DFT results

Crystal	Symmetry	System	Functional	Remark	E_surf [J/m²]
Fe5Ga	C2/m	(010) slab, 8.0 Å film	PBEsol	-	2.53
CsF2Tl	C2/m	(010) slab, 8.3 Å film	LDA	doubtful: it includes the strain energy of another functional's geometry	0.20
BaNiSn2	R-3m	(11-20) surface, 4.3 Å film	r2SCAN+rVV10	-	0.86
BaNaO6ReTa	P42/mmc	(112) slab	r²SCAN	-	1.56